Calculated properties

With PET-OMAD-S (machine-learned potential), we obtain for B1 calcium monotelluride (CaTe) a direction-averaged CLTE at room temperature of 13.71 ppm/°C, an overall Grueneisen parameter (T = 300 K) of 1.308, a constant-pressure heat capacity (Cp) at room temperature of 49.00 J/(mol K) and a S at 298.15 K of 80.66 J/(mol K). Measurements on it find a standard entropy of 80.8 J/(mol K) (298 K).